Simulation summary

PBEsol predicts that grumiplucite (Bi<sub>2</sub>HgS<sub>4</sub>) in C2/m has a volume of the conventional unit cell (Z = 4) of 694.5 Å³.
PBEsol gives PtIrScMg in F-43m a unit-cell volume of 252.4 Å³ and a number of formula units Z of 4.
r2SCAN gives GaBaGeSi<sub>4</sub> in Pnma a cell volume V of 591.9 Å³ and a number of formula units Z of 4.
r²SCAN+rVV10 predicts that Ba2Sn in Fm-3m has a conventional cell volume of 586.0 Å³ and a number of atoms in the cell of 12.
AM05 gives PbHgLa in P6<sub>3</sub>mc a volume of the unit cell (6 atoms) of 168.0 Å³.
PBEsol gives Zn<sub>3</sub>Hf<sub>8</sub>Y<sub>2</sub>Ca<sub>3</sub>SrTe<sub>6</sub> in I4/mmm a unit cell volume (Z = 4) of 2315 Å³.
r²SCAN+rVV10 predicts that Ni5Al3 in Cmmm has a cell volume V (Z = 2) of 180.1 Å³.
r²SCAN+rVV10 predicts that SnY<sub>3</sub>C in Pm-3m has a cell volume of 115.6 Å³ and a number of formula units Z of 1.
r²SCANh gives Ti<sub>7</sub>Zn<sub>16</sub>SiO<sub>32</sub> in C2/m a unit-cell volume of 1185 Å³ and a number of formula units Z of 2.
HSEsol predicts that Ba16CuAl6TaSb8S40 in Cm has a volume of the conventional unit cell of 3845 Å³ and a number of formula units Z of 2.
HSE06 predicts that Ru<sub>2</sub>V<sub>2</sub>Ti<sub>2</sub>TaZr in P-4m2 has a conventional cell volume of 128.6 Å³ and a number of atoms in the cell of 8.
PBE gives Co<sub>2</sub>FeMn in Immm a unit cell volume of 93.01 Å³, a number of formula units Z of 2 and a volume per atom of 11.63 Å³.